Computed values

[r²SCAN] monoclinic Ni7Sc3Si4 (C2/m, #12): formation energy from the elements = -0.74 eV/atom
[r²SCAN] orthorhombic BaS3Ta (Pnma, #62): average Ba Bader charge = 1.54 e, average Ta Bader charge = 2.04 e, average S Bader charge = -1.19 e